First-principles data

Crystal, Space group, Theory, Remark, Result
Ti₂Ag, "I4/mmm, no. 139", DFT (LDA), -, unit cell volume (6 atoms) 96.07 Å³
Ga₂TeSe, "P6̄m2, no. 187", PET-OMat-S+D3(BJ) (machine-learned potential), -, unit cell volume 217.4 Å³; number of formula units Z 2
W2Al2S3O5, P1, AM05, -, unit cell volume (12 atoms) 158.2 Å³; volume per atom 13.19 Å³
La₃FeInS₇, "P6₃, no. 173", PET-OMat-S (machine-learned potential), not the ground state, unit cell volume 571.0 Å³; number of formula units Z 2
CaY₂O₄, "I4̄2d, no. 122", DFT-r2SCAN, -, unit cell volume 349.7 Å³; number of atoms in the cell 28; volume per atom 12.49 Å³
CoNi₂Si₆, "P3̄m1, no. 164", PET-OMat-S (machine-learned potential), -, unit cell volume (Z = 1) 117.5 Å³
HgGaSeTe, P-6m2, PBE+D3(BJ), -, unit cell volume (Z = 2) 247.4 Å³
Sn₆GeSi₃, "R3m, no. 160", DFT (LDA), -, "unit cell volume (hexagonal axes, 30 atoms) 851.8 Å³; volume per atom 28.39 Å³"
HfZrTi₂O₈, "P2, no. 3", MACE-MPA-0 (machine-learned potential), -, unit cell volume 158.2 Å³; number of formula units Z 1; volume per atom 13.19 Å³
Hf₂Br₆Cl, "C2/m, no. 12", r²SCAN+rVV10, -, unit cell volume (36 atoms) 1073 Å³; volume per atom 29.81 Å³
NiGe₂, "Pnnm, no. 58", DFT-r2SCAN, -, unit cell volume 91.98 Å³; number of atoms in the cell 6
delta-TaN, "Fm3̄m, no. 225", DFT-PBEsol, -, unit cell volume (8 atoms) 83.97 Å³; volume per atom 10.50 Å³
KAlZr₂O₆, "Fm3̄m, no. 225", DFT-r2SCAN, -, unit cell volume 560.6 Å³; number of formula units Z 4
Nb₃MoC₄, "R3̄m, no. 166", DFT-r2SCAN, -, unit cell volume (hexagonal axes) 264.4 Å³; number of atoms in the cell 24
Ca₄Rh₂Zn₃, "C2/m, no. 12", DFT-PBEsol, -, unit cell volume (18 atoms) 407.5 Å³
FePtNi₂, "F222, no. 22", DFT-r2SCAN, -, unit cell volume (16 atoms) 195.9 Å³
HfAuNiCu, "Pmmm, no. 47", DFT-PBEsol, -, unit cell volume (4 atoms) 59.43 Å³
HfZr₂TiO₈, "I4̄, no. 82", DFT-r2SCAN, -, unit cell volume 263.8 Å³; number of formula units Z 2
TaCoGe, "P4₂22, no. 93", MACE-MPA-0 (machine-learned potential), -, unit cell volume 193.3 Å³; number of atoms in the cell 12
Ag₂GeS₃, "P2₁/c, no. 14", DFT-r2SCAN, -, unit cell volume 533.5 Å³; number of formula units Z 4
Cs₂Hg₃C₂₂, "Cmmm, no. 65", DFT-r2SCAN, -, unit cell volume 757.1 Å³; number of atoms in the cell 54
Cd3HgS2Te2, Pm, DFT-PBEsol, -, unit cell volume (8 atoms) 235.4 Å³
Nb₂MoRu, "P4/mmm, no. 123", MACE-MPA-0 (machine-learned potential), -, unit cell volume 65.96 Å³; number of formula units Z 1; volume per atom 16.49 Å³
ZrSi5N8, I-4, DFT (LDA), -, unit cell volume 289.4 Å³; number of atoms in the cell 28; volume per atom 10.34 Å³